First-principles data

- AlO glass (atomic ratio Al:O = 40:60), substitutional gold impurity at the aluminum site (Au_Al), ⟨…⟩ over sites: HSE06 hybrid DFT (remark: this method failed its lab check; a learned potential made the glass) effective U for charge state -1 0.48 eV
- ScO glass (atomic ratio Sc:O = 40:60), copper in an interstitial position (Cu_i), ⟨…⟩ over sites: HSE06 hybrid DFT (remark: this method failed its lab check; a learned potential made the glass) effective U for charge state +2 1.54 eV, effective U for charge state +1 2.22 eV, effective U for charge state 0 -0.55 eV
- SiO glass (atomic ratio Si:O = 33.3:66.7), substitutional fluorine impurity at the oxygen site (F_O), ⟨…⟩ over sites: HSE06 hybrid DFT (remark: this method failed its lab check; a learned potential made the glass; HSE06 spreads holes too much in silica) effective U for charge state 0 0.33 eV
- TaO glass (atomic ratio Ta:O = 28.6:71.4), substitutional niobium impurity at the tantalum site (Nb_Ta), ⟨…⟩ over sites: HSE06 hybrid DFT (remark: this method failed its lab check; a learned potential made the glass) effective U for charge state -1 0.72 eV
- HfSiNO glass (atomic ratio Hf:Si:N:O = 18.2:18.2:18.2:45.5), substitutional osmium impurity at the hafnium site (Os_Hf), ⟨…⟩ over sites: HSE06 hybrid DFT (remark: this method failed its lab check in oxides; a learned potential made the glass) effective U for charge state +1 0.75 eV, effective U for charge state 0 0.62 eV, effective U for charge state -1 0.56 eV
- LaO glass (atomic ratio La:O = 40:60), substitutional carbon impurity at the oxygen site (C_O), ⟨…⟩ over sites: HSE06 hybrid DFT (remark: this method failed its lab check; a learned potential made the glass) effective U for charge state +1 0.39 eV, effective U for charge state 0 0.07 eV, effective U for charge state -1 -0.29 eV
- GeO glass (atomic ratio Ge:O = 33.3:66.7), substitutional nitrogen impurity at the oxygen site (N_O), ⟨…⟩ over sites: HSE06 hybrid DFT (remark: this method failed its lab check; a learned potential made the glass) effective U for charge state 0 1.62 eV
- TiO glass (atomic ratio Ti:O = 33.3:66.7), substitutional copper impurity at the titanium site (Cu_Ti), ⟨…⟩ over sites: HSE06 hybrid DFT (remark: this method failed its lab check; a learned potential made the glass) effective U for charge state -2 2.30 eV
- TeO glass (atomic ratio Te:O = 33.3:66.7), silver in an interstitial position (Ag_i), ⟨…⟩ over sites: HSE06 hybrid DFT (remark: this method failed its lab check; a learned potential made the glass; only 3 of 6 sites gave a value) effective U for charge state +1 2.43 eV